CoAl2 (Cmmm, No. 65) / SevenNet-0 (machine-learned potential) (remark: doubtful: it relaxed to a cell whose proportions differ from the given one's by over 8%) / cell volume (Z = 4) 153.6 Å³
Ba3Th20P24 (P-3m1, No. 164) / r²SCAN / cell volume 1283 Å³ / number of atoms in the cell 47
AgCu2Sn (Pm, No. 6) / DFT-LDA / cell volume 118.7 Å³ / number of formula units Z 2
ScZr2Nb (P4/mmm) / r²SCAN / cell volume 88.88 Å³ / number of atoms in the cell 4
RuPt4Pd (P4/mmm, No. 123) / PET-OMat-S (machine-learned potential) / cell volume 91.23 Å³ / number of formula units Z 1 / volume per atom 15.21 Å³
CdHg2Zn2S5 (R3m, No. 160) / GGA-PBEsol / cell volume (hexagonal axes) 679.3 Å³ / number of formula units Z 3
Ru3WO8 (Immm) / SG4 / cell volume (24 atoms) 254.3 Å³
SrCaLa2Ag2Se6 (Pm, No. 6) / GGA-PBEsol / cell volume (12 atoms) 313.7 Å³
La6ZnCuAl6Si4 (P-62m, No. 189) / r²SCAN / cell volume (18 atoms) 401.1 Å³
PbZrO3 (P4mm, No. 99) / GGA-PBEsol / cell volume 71.65 Å³ / number of formula units Z 1
Ca4SeS2Te (Pmmm, No. 47) / PET-MAD-S 1.6 (machine-learned potential) / cell volume 210.2 Å³ / number of formula units Z 1
NiZr (P21/m, No. 11) / PET-OMat-S (machine-learned potential) / cell volume 66.78 Å³ / number of formula units Z 2 / volume per atom 16.70 Å³
Zr4AuIn (P2/m) / GGA-PBEsol / cell volume (Z = 1) 124.7 Å³ / volume per atom 20.78 Å³
Rb2Na4Ag2S3O (Pm, No. 6) / HSE / cell volume (12 atoms) 326.6 Å³
TiAs (P63/mmc, No. 194) / HSE / cell volume (8 atoms) 135.4 Å³ / volume per atom 16.92 Å³
FeCoPt (I4mm, No. 107) / GGA-PBEsol / cell volume 74.51 Å³ / number of atoms in the cell 6 / volume per atom 12.42 Å³